First-principles data

crystal	space group	system	functional	remark	result
amorphous Si0.49Y0.3Al0.21O1.023N0.481	-	-	r2SCAN+rVV10	a learned potential made the glass; this method failed its lab check; its conductivities tend to be low	Allen-Feldman thermal conductivity (100 K) 0.394 W/(m K); Allen-Feldman thermal conductivity (150 K) 0.569 W/(m K); Allen-Feldman thermal conductivity (200 K) 0.698 W/(m K); Allen-Feldman thermal conductivity (250 K) 0.792 W/(m K); Allen-Feldman thermal conductivity (400 K) 0.956 W/(m K); Allen-Feldman thermal conductivity (500 K) 1.01 W/(m K)
Fm-3m Pt(111) on I4/mmm Sr4As2O(001)	-	-	r2SCAN+rVV10 with HSE06 band edges	this method failed a lab check: a barrier's change between two metals on one substrate	electron barrier 0.603 eV; hole barrier 1.14 eV
BiSb2Se4	Cmcm, No. 63	-	r2SCAN+rVV10	-	electrons per atom (filled shells, Bi 6s) 2.0; band centre from the Fermi level (filled shells, Bi 6s) -11.34 eV; electrons per atom (filled shells, Bi 6p) 2.5; electrons per atom (filled shells, Sb 5s) 1.9; band centre from the Fermi level (filled shells, Sb 5s) -9.14 eV; electrons per atom (filled shells, Sb 5p) 2.5
Au6Al2Ge	C2/m, No. 12	-	r2SCAN	-	volume 18.1 Å³/atom
YSi2 (11-20) (P6/mmm) deposited on Mg3Sb2 (10-11) (P-3m1)	-	-	r2SCAN+rVV10	-	shortest distance across 2.66 Å; interface dipole 0.30 eV
Al5As4Sb	I-4, No. 82	-	LDA	-	hole mass (harmonic mean over directions) 0.214 m_e
Sr2Mg16Al	R3m, No. 160	-	r2SCAN	-	states at the Fermi level 0.44 per eV per atom
SrMg2Ga2N4	Cm, No. 8	-	r2SCAN	-	percent change of axes for 1 percent of volume (a) 0.34; percent change of axes for 1 percent of volume (b) 0.31; percent change of axes for 1 percent of volume (c) 0.34
Co4Ni	Immm, No. 71	biaxial ε_∥ = +2.4%, (100) plane	PET-OMat-S (machine-learned potential)	-	energy relative to the unstrained cell 14.64 meV/atom; mean in-plane stress, positive in tension 8.776 GPa
NbOF3 (niobium oxide trifluoride)	Cmcm, No. 63	Va_F center, 8g (0.22, 0.29, 0.25)	HSE06	further charges may be stable	transition level above valence band (+1/0) 4.03 eV; transition level below conduction band (+1/0) 0.01 eV
AuAl	P21/m, No. 11	-	r2SCAN	-	elastic constant (C44) 51.2 GPa; elastic constant (C55) 37.7 GPa; elastic constant (C66) 85.5 GPa; elastic constant (C15) -14.6 GPa; elastic constant (C25) -11.8 GPa; elastic constant (C35) 9.0 GPa
Ca2Ge (dicalcium germanide)	Fm-3m, No. 225	-	DD-RSH-CAM with spin-orbit coupling	-	calculated excess of the least direct gap over the band gap by DD-RSH-CAM 0.03 eV
ZrO2 with a largely disordered Mg3Ni overlayer, interfacial oxygen 2 nm⁻²	-	-	r2SCAN with HSE06 band edges	a learned potential made the glass; doubtful	hole barrier 4.333 eV
C8H20N6NiS2	P-1, No. 2	-	r2SCAN+rVV10	-	bulk over shear modulus 2.66; longitudinal sound speed 3.78 km/s; transverse sound speed 1.89 km/s; mean sound speed 2.12 km/s; Debye temperature 306 K; minimum lattice thermal conductivity 0.99 W/(m K)
PaS2I	Pmmn	at 300 K	r2SCAN+rVV10	-	lattice thermal conductivity within one 100 nm grain (a) 4.5 W/(m K); lattice thermal conductivity within one 100 nm grain (b) 3.2 W/(m K); lattice thermal conductivity within one 100 nm grain (c) 0.65 W/(m K)
Pt4FeZn3	I4/mmm, No. 139	-	SevenNet-l3i5 (machine-learned potential)	-	lowest optical phonon at the zone centre (negative if imaginary) 56.86 cm⁻¹